Compound, Symmetry, Functional, Remark, Result
C₈H₂₄AlGe₂P, "P-1, no. 2", r²SCAN+rVV10, -, conventional cell volume (Z = 2) 715.7 Å³; volume per atom 9.940 Å³
CaBe2Ge2-type SrPd₂Sb₂, -, DFT-r2SCAN, -, unit cell volume 234.6 Å³; number of atoms in the cell 10; volume per atom 23.46 Å³
RbTaS₃, "Pnma, no. 62", r²SCAN+rVV10, -, conventional cell volume (20 atoms) 540.6 Å³
HfRuPdGa, "I-4m2, no. 119", DFT-r2SCAN, -, unit cell volume (8 atoms) 124.7 Å³
cubic cesium lead chloride, "Pm-3m, no. 221", DFT-r2SCAN, -, conventional cell volume (Z = 1) 183.2 Å³; volume per atom 36.65 Å³
AgCuGa2O4, P-6m2, LDA+U, -, cell volume V (Z = 1) 88.36 Å³
Ta₅W₄Co, "P4/mmm, no. 123", HISS, -, cell volume 162.2 Å³; number of formula units Z 1
chalcopyrite magnesium silicon arsenide, -, DFT-r2SCAN, -, unit-cell volume (Z = 4) 374.2 Å³; volume per atom 23.39 Å³
Zr₂NiAl₃, "R-3m, no. 166", DFT-r2SCAN, -, cell volume (hexagonal axes) 298.6 Å³; number of formula units Z 3
NaLi3C2O6, C2/m, DFT-PBE, doubtful, unit cell volume 276.9 Å³; number of formula units Z 2
WTi₂Al₃, "Amm2, no. 38", DFT-PBEsol, -, unit-cell volume 185.0 Å³; number of atoms in the cell 12
MgBe₂Se₃, "Cmc2₁, no. 36", DFT-r2SCAN, -, unit cell volume (24 atoms) 476.6 Å³